When a V$_{Si}$ center in Ga$_{2}$BaSi$_{2}$O$_{8}$ in #15 (8f site at (0.08, 0.36, 0.52), most favorable growth conditions for the defect) is calculated with r²SCAN with HSE06 band edges (remark: further charges may be stable), the defect formation energy E^f for a mid-gap Fermi level is 6.00 eV.
We ran r²SCAN with HSE06 band edges on Mo on Sb's site in SbO2F in Cc (in equilibrium with the phases into which the crystal would decompose) (remark: further charges may be stable) and found that its defect formation energy E^f for a mid-gap Fermi level is -0.70 eV.
When Mg vacancy in MgZrN2 in I41/amd (in the growth that favours it most) is calculated with r²SCAN with HSE06 band edges, the defect formation energy E^f for a mid-gap Fermi level is 3.77 eV.
We ran r²SCAN+rVV10 with HSE06 band edges on a V$_{Hg}$ center in Zn$_{2}$HgTe$_{3}$ in #9 (in the growth regime where the defect forms most readily) and found that its defect formation energy E^f for a mid-gap Fermi level is 0.66 eV.
We ran r²SCAN+rVV10 with HSE06 band edges on N on Se's site in YMgAlSe4 in Imma (site 8h at 0 0.01 0.75, in the growth that favours it most) (remark: further charges may be stable) and found that its defect formation energy E^f for a mid-gap Fermi level is 2.75 eV.
When a Ni$_{Sn}$ center in zinc orthostannate in #65 (in the growth regime where the defect forms most readily) is calculated with r²SCAN with HSE06 band edges (remark: further charges may be stable), the defect formation energy E^f for a mid-gap Fermi level is 1.91 eV.
We ran r²SCAN with HSE06 band edges on interstitial Sr in Sr2ZnS3 in Pnma (in the growth that favours it most) (remark: further charges may be stable) and found that its defect formation energy E^f for a mid-gap Fermi level is 3.29 eV.
We ran r²SCAN+rVV10 with HSE06 band edges on a V$_{Cs}$ center in Cs$_{2}$Te$_{2}$ in #55 (in the growth regime where the defect forms most readily) (remark: further charges may be stable) and found that its defect formation energy E^f for a mid-gap Fermi level is 0.31 eV.
We ran r²SCAN with HSE06 band edges on a P$_{B}$ center in B$_{2}$AsP in #115 (in the growth regime where the defect forms most readily) and found that its defect formation energy E^f for a mid-gap Fermi level is 3.85 eV.
We ran r²SCAN+rVV10 with HSE06 band edges on Au on Ag's site in AgAuCl4 in C2/c (in equilibrium with the phases into which the crystal would decompose) and found that its defect formation energy E^f for a mid-gap Fermi level is 0.63 eV.
We ran r²SCAN with HSE06 band edges on a V$_{O}$ center in Ca$_{6}$K$_{2}$Si$_{4}$O$_{15}$ in #13 (Wyckoff site 4g, x = 0.29, y = 0.49, z = 0.99, growth conditions minimizing the defect's E$_{form}$) (remark: further charges may be stable) and found that its defect formation energy E^f for a mid-gap Fermi level is 0.43 eV.
We ran r²SCAN with HSE06 band edges on Mn on Ti's site in PbTi3O7 in P21/m (site 2e at 0.55 0.25 0.9, in the growth that favours it most) and found that its defect formation energy E^f for a mid-gap Fermi level is 0.11 eV.
When a Cl$_{O}$ center in clinoenstatite (magnesium metasilicate) in #14 (4e (0.13, 0.02, 0.74), under optimal growth conditions for forming this defect) is calculated with r²SCAN with HSE06 band edges, the defect formation energy E^f for a mid-gap Fermi level is 2.05 eV.
When a N$_{O}$ center in barium aluminum niobate in #225 (in the growth regime where the defect forms most readily) is calculated with r²SCAN with HSE06 band edges, the defect formation energy E^f for a mid-gap Fermi level is 1.75 eV.
We ran r²SCAN+rVV10 with HSE06 band edges on a V$_{B}$ center in BaB$_{2}$Se$_{4}$ in #66 (in the growth regime where the defect forms most readily) and found that its defect formation energy E^f for a mid-gap Fermi level is 1.56 eV.
We ran r²SCAN with HSE06 band edges on a N$_{O}$ center in aluminum vanadate in #12 (4i site, fractional coordinates 0.14, 0, 0.01, growth regime where this defect forms most readily) (remark: further charges may be stable) and found that its defect formation energy E^f for a mid-gap Fermi level is 4.00 eV.
When a V$_{P}$ center in Cu$_{2}$P$_{7}$ in #12 (8j site at (0.02, 0.25, 0.58), most favorable growth conditions for the defect) is calculated with r²SCAN with HSE06 band edges (remark: further charges may be stable), the defect formation energy E^f for a mid-gap Fermi level is 1.35 eV.
When a Mg$_{Ga}$ center in SnGa$_{2}$MgAs$_{4}$ in #121 (in the growth regime where the defect forms most readily) is calculated with r²SCAN+rVV10 with HSE06 band edges, the defect formation energy E^f for a mid-gap Fermi level is 0.31 eV.
When a V$_{F}$ center in GaInBaF$_{6}$ in #156 (Wyckoff position 3d (0.51, 0.49, 0.9), growth conditions most favorable for the defect) is calculated with r²SCAN with HSE06 band edges, the defect formation energy E^f for a mid-gap Fermi level is 1.48 eV.
When Sm replacing Ag in tetragonal CsAgO in I4/mmm (under the most favorable growth conditions for the defect) is calculated with r²SCAN+rVV10 with HSE06 band edges (remark: further charges may be stable), the defect formation energy E^f for a mid-gap Fermi level is 5.05 eV.
We ran r²SCAN+rVV10 with HSE06 band edges on a Mg$_{In}$ center in InBiBa$_{2}$S$_{5}$ in #36 (in the growth regime where the defect forms most readily) (remark: further charges may be stable) and found that its defect formation energy E^f for a mid-gap Fermi level is -0.09 eV.
We ran r²SCAN with HSE06 band edges on a Li$_{Be}$ center in BeZnGe$_{2}$N$_{4}$ in #82 (in equilibrium with the host's decomposition products) (remark: further charges may be stable) and found that its defect formation energy E^f for a mid-gap Fermi level is 1.03 eV.
When a Te$_{Ga}$ center in Ga$_{2}$TeS$_{2}$ in #9 (4a site at x = 0, y = 0.07, z = 0, growth conditions giving the lowest defect formation energy) is calculated with r²SCAN+rVV10 with HSE06 band edges, the defect formation energy E^f for a mid-gap Fermi level is 2.41 eV.
When Si on Al's site in Cu2GaAlSe4 in I-42m (in the growth that favours it most) is calculated with r²SCAN with HSE06 band edges, the defect formation energy E^f for a mid-gap Fermi level is 0.63 eV.